Computed values

| Crystal | Symmetry | Method | Remark | Total magnetic moment [μB per formula unit] |
|---|---|---|---|---|
| trigonal Zr2N2Te | No. 164 | r²SCAN | - | 0.00 |
| tetragonal Ti3Au5 | No. 123 | r²SCAN | - | 2.40 |
| Pt5Ag7 | P-3m1 | r²SCAN+rVV10 | - | 0.00 |
| trigonal LaAc3O6 | No. 164 | HSE | - | 0.00 |
| tetragonal MnZnO2 | No. 115 | LDA (VWN) | other calculations of this phase find no net moment | 4.97 |
| rhombohedral MgPtO3 | No. 148 | vdW-DF-cx | - | 0.00 |
| Rb16NiFe15F48 | Fmmm | r²SCAN+U | - | 2.00 |
| orthorhombic HgSnSe | No. 67 | r²SCAN+rVV10 | - | 0.00 |
| tetragonal Ta4MoFe3 | No. 139 | r²SCAN | another spin order may be lower | 2.33 |
| CaSeO4 | Imma | r²SCAN | - | 0.00 |
| BiMgO3 | R3 | r²SCAN | - | 0.00 |
| hexagonal Ti6AlSn | No. 187 | GGA-PBE | - | 0.00 |
| zircon-type lanthanum vanadate | - | r²SCAN | - | 0.00 |
| chalcopyrite CdSiAs2 | I-42d | r²SCAN+rVV10 | - | 0.00 |
| tetragonal RbAg5S3 | No. 125 | r²SCAN+rVV10 | - | 0.00 |
| β-K2SO4-type Cs2SeO4 | Pnma | r²SCAN | - | 0.00 |
| orthorhombic Li11Sr3 | No. 71 | r²SCAN+rVV10 | - | 0.00 |
| tetragonal molybdenum dioxide | No. 87 | r²SCAN | - | 0.00 |
| cubic Rb2Mg2W3O12 | No. 198 | r²SCAN | - | 0.00 |
| orthorhombic Te2SeO7 | No. 31 | r²SCAN+rVV10 | - | 0.00 |
| triclinic CaNb4Pd2 | No. 2 | r²SCAN | - | 0.00 |
| hexagonal Ce2MgB6C3 | No. 191 | r²SCAN | - | 0.00 |
| monoclinic Gd2SCl4 | No. 15 | PBE+U | other calculations of this phase find no net moment | 14.0 |
| Pd4InAs | Pnma | r²SCAN | - | 0.00 |
| trigonal InSiAsO6 | No. 149 | HSE | - | 0.00 |
| rhombohedral CaTcF6 | No. 148 | r²SCAN | - | 0.00 |
| tetragonal Cd3Zn13O2S14 | No. 115 | r²SCAN | - | 0.00 |
| hexagonal TmAgSn | No. 189 | r²SCAN | 4f moments left out | 0.00 |
| alpha-Bi2O3 | P21/c | r²SCAN+rVV10 | - | 0.00 |
| trigonal LiTh2N3 | No. 164 | r²SCAN | - | 0.00 |
| Ni2Mn3O8 | C2/m | r²SCAN+U+rVV10 | - | 5.00 |
| tetragonal ScPd5Al2 | No. 139 | r²SCAN | - | 0.00 |